First-principles data

| Crystal | Space group | Method | Calculated E_gap [eV] |
|---|---|---|---|
| In4TaHf | P4/mmm | HSE06 | 0.00 |
| SiTeI | C2/m | r2SCAN+rVV10 | 1.40 |
| VZrSe3Te | P3m1 | AM05+SOC | 0.00 |
| C16H19BrO3 | P-1 | HSE06 | 4.48 |